Simulation summary

Task: estimate the r²SCAN with HSE06 band edges result for aluminum on the carbon site (Al_C) in antifluorite diberyllium carbide (remark: further charges may be stable).
Answer: ZPL (h⁺ capture at q = -1) 1.41 eV, lattice reorganization energy λ (h⁺ capture, initial q = -1) 0.44 eV, average phonon energy for hole capture in charge state -1 87 meV, lower bound on the HR factor for hole capture at charge -1 5.1, classical activation barrier to radiationless hole capture at a centre of charge -1 0.53 eV and peak emission energy Eem for hole capture at charge -1 (if radiative) 0.97 eV